Calculated properties

Compound, Method, Remark, Result
amorphous In0.71Ga0.29O1.5, r2SCAN+rVV10, a learned potential made the glass; this method failed its lab check; its conductivities tend to be low, AF thermal conductivity at 600 K 0.879 W/(m·K)
amorphous Ge60Bi34Si6 oxide, r2SCAN+rVV10, a learned potential made the glass; this method failed its lab check; its conductivities tend to be low, AF thermal conductivity at 100 K 0.294 W/(m·K); AF thermal conductivity at 150 K 0.375 W/(m·K); AF thermal conductivity at 200 K 0.428 W/(m·K); AF thermal conductivity at 250 K 0.465 W/(m·K); AF thermal conductivity at 400 K 0.526 W/(m·K); AF thermal conductivity at 500 K 0.546 W/(m·K)